Computed values

formula, space group, theory, L* (CIELAB colour), "CIELAB a* (+ red, − green)", CIELAB b*, metric chroma C*_ab
Y3ScMg4, P4/mmm, r2SCAN, 78, 1, -1, 2
BiMg2Pt9, P4/mmm, r2SCAN, 84, 0.00, 3, 3
Ba5InMg4, P4/mmm, r2SCAN, 79, -3, 3, 5
Ca2Pd3GaAl4, P-4m2, r2SCAN, 87, -3, 6, 7
Nb4Ta4Ti3, C2/m, r2SCAN, 75, 6, -1, 6
BaGaIn, P-6m2, r2SCAN, 64, 0.00, -16, 16
La2N5V2, C2/m, r2SCAN, 62, -2, -7, 7
As3Sc8SeTe4, R-3m, r2SCAN, 61, 0.00, 1, 1
AlCuLaZn2, Imm2, r2SCAN, 79, -2, -3, 3
C15 HfW2, Fd-3m, r2SCAN, 81, 1, -3, 3
Y2Ir4GaGe3, P-4m2, r2SCAN, 76, 0.00, 2, 2
Ca2CuInRh, Imm2, r2SCAN, 79, 0.00, 4, 4
Ga3Ge2Y2, C2/m, r2SCAN, 83, 0.00, 0.00, 0.00
Pd13S3, Fd-3m, r2SCAN, 77, 3, 2, 4
Co2Fe, I4/mmm, r2SCAN, 83, -2, 3, 4
Cu4GaGe, Imma, r2SCAN, 82, 4, 2, 5